When orthorhombic PrNiHg [Cmcm, #63] is calculated with r2SCAN (remark: with spin-orbit coupling), the energy relative to competing phases is 28 meV atom⁻¹. When C11H14N2O [C2/c] is calculated with r2SCAN + SOC, the valence-band spin-splitting energy is 0.00 meV, the linear spin-splitting coefficient for holes is 0.00 eV Å, the CB spin splitting is 0.00 meV and the conduction-band spin-splitting constant α is 0.00 eV Å. When MgIr4Zn2Ga [P4/mmm] is calculated with r2SCAN, the total DOS at the Fermi energy calculated with SOC is 0.47 per eV per atom. We ran r2SCAN with HSE06 band edges on P vacancy in chalcopyrite ZnGeP2 [I-42d] (in the growth that favours it most) (remark: further charges may be stable) and found that its formation energy at the VBM for charge state 0 is 1.81 eV and its formation energy at the VBM for charge state -1 is 2.71 eV. We ran r2SCAN on tetragonal ZrTaSi2As2 [P4mm, #99] and found that its mean atomic volume is 17.1 Å3/atom. We ran PBEsol on Au2CdSiSe2Te2 [Fmm2] and found that its ΔHf is -0.12 eV atom⁻¹. We ran r2SCAN on CaHfAsP [R3m] (remark: metallic, and in good metals electrons carry most of the heat) and found that its bulk modulus divided by modulus of rigidity is 1.43, its speed of sound (longitudinal) is 5.10 km s⁻¹, its sound velocity vT (shear mode) is 3.07 km s⁻¹, its mean sound velocity vm is 3.40 km s⁻¹, its TD is 362 K and its κph,min is 0.80 W/mK. When monoclinic Cu2GeTe2 [C2/c, #15] is calculated with r2SCAN+rVV10, the ΔHf is 0.04 eV atom⁻¹.